DFT results

| Crystal | Space group | Theory | Result |
|---|---|---|---|
| mercury indium gallium selenide (HgInGaSe₄) | I4̄ | r²SCAN+rVV10 | formation energy relative to the convex hull 0.0 meV/atom; cohesive energy 3.05 eV per atom; ρ 6.22 g/cm3; spin-orbit-corrected formation energy per atom -0.593 eV per atom |
| potassium sodium yttrium chloride (K₂NaYCl₆) | P2₁/c | r²SCAN+rVV10 | formation energy relative to the convex hull 12 meV/atom; cohesive energy 3.99 eV per atom; ρ 2.44 g/cm3 |